First-principles data

Within r²SCAN+rVV10 shifted to the HSE06 gap, RbInBr6 (space group P1) is found to have a static index of refraction (electronic only) of 1.98, an optical permittivity ε_opt of 3.94, a refractive index n (λ = 589 nm) of 2.13, a birefringence Δn at long wavelengths of 0.628, a birefringence at 589 nm of 0.895 and a photon energy hν at the 1 per micron onset of direct absorption of 3.24 eV.

CsKCd2SPo2 (space group Cm) (+2.4% isotropic strain within the (001) plane) was studied in r²SCANh, where its theoretical direct band gap equals 1.867 eV, its strain energy per atom equals 4.003 meV/atom and its average of the two in-plane principal stresses (tension taken as positive) equals 0.707 GPa.